VCuRb2S4 (space group Fddd) by r2SCAN+rVV10 -> constant-volume specific heat (Cv, 298 K) 0.437 J g⁻¹ K⁻¹
NiI3 (space group C2/m) by HSE06 -> largest sphere-integrated Ni moment magnitude 1.49 μB
LaBO3 (space group C2/c) by an estimate of Ce³⁺'s light (r2SCAN+U ΔSCF and a learned potential's force constants) -> predicted Stokes shift ΔS of the Ce³⁺ activator 0.19 eV, est. emission FWHM per band (Ce³⁺ doublet, 300 K) 187 meV
SiBiP (space group Cc) by r2SCAN+rVV10 -> EFG tensor eigenvalue V_zz for Si -0.53 ×10²¹ V/m², asymmetry parameter η of the Si EFG tensor 0.57, EFG tensor eigenvalue V_zz for Bi -30.6 ×10²¹ V/m², asymmetry parameter η of the Bi EFG tensor 0.09, magnitude of C_Q(Bi) 312 MHz, highest NQR transition frequency for Bi 52.0 MHz